Computed values

r2SCAN+rVV10 run on Sr6Br5Cl7 [Amm2, no. 38] finished: electron mass (along a) = 0.40 m_e, electron mass (along c) = 0.44 m_e, electron mass (along b) = 0.47 m_e
r2SCAN+rVV10 run on LiUCl6 [C2, no. 5] finished: electron mass (at 8° from [101]) = 3.2 m_e, electron mass (along b) = 10 m_e, electron mass (at 8° from [10−1]) = 45 m_e